DFT results

Q: What does PBEsol+D3(BJ) give for Ga4TeS3 (space group Pm) (P1 order with 39% unlike pairs) (remark: doubtful: it includes the strain energy of another functional's geometry)?
A: The configurational energy (Cm ordering taken as zero) is -0.668 meV per atom.